Computed values

According to r²SCAN, monoclinic Y₅La₄Ca [C2/m] has a magnetic moment of 0.00 μB/formula unit.

At the r²SCAN level, Cs2HgF6 [P63mc] shows a net magnetic moment of 0.00 μB per formula unit.

According to optB88-vdW, monoclinic NbV₂TiO₈ [Pm] (remark: another spin order may be lower) has a total magnetic moment per formula unit of 2.95 μB.

At the r²SCAN level, tetragonal Zn₂HgMgSe₄ [I4̄2m] shows a net magnetic moment of 0.00 μB/formula unit.

According to GGA-PBEsol, CaCo2B2N [I4/mmm] has a magnetic moment of 0.37 μB per formula unit.

At the r2SCAN+rVV10 level, Fe6Co5Ni [Cmmm] (remark: another spin order may be lower) shows a magnetic moment of 28.1 μB per formula unit.

According to r²SCAN, ScTiSi2 [P21/m] has a net magnetic moment of 0.00 μB per formula unit.

At the r2SCAN+rVV10 level, Ti3RuRh2SiP2 [Amm2] shows a magnetic moment per formula unit of 0.00 μB.

At the r²SCAN level, antiperovskite Mg3AsN [Pm-3m] shows a total spin moment of 0.00 μB per formula unit.

At the GGA-PBEsol level, TaV2MoS6 [R3] (remark: doubtful; another spin order may be lower) shows a total magnetic moment per formula unit of 2.58 μB.

At the r²SCAN level, Tm2GaGe [P21/m] (remark: 4f moments left out) shows a total magnetic moment of 0.00 μB/formula unit.

According to r²SCAN, orthorhombic Pt₆Fe₂V [Fmmm] has a magnetic moment of 5.93 μB/formula unit.

At the r²SCAN level, rhombohedral TaCaAs₂ [R3̄m] shows a net magnetic moment of 0.00 μB per formula unit.

At the r2SCAN+rVV10 level, monoclinic CdLi₄Ge₂Te₃Se₄ [C2] shows a magnetic moment of 0.00 μB/formula unit.

According to r²SCAN, orthorhombic GaW₂VB₄ [Pmmm] has a total magnetic moment of 0.00 μB/formula unit.

At the r2SCANh level, orthorhombic AgKCO₃ [Ibca] shows a net magnetic moment of 0.00 μB per formula unit.